First-principles data

formula & symmetry & theory & result \\
\hline
CuMg2AlSe4 & I-42m & r2SCAN meta-GGA & ordinary refractive index 2.345; refractive index nc (E ∥ c) 2.280 \\
Pb4SeBr6 & Imm2 & r2SCAN and r2SCAN+rVV10 & refractive index na (E ∥ a) 2.550; index of refraction for b-polarized light 2.453; refractive index nc (E ∥ c) 2.438 \\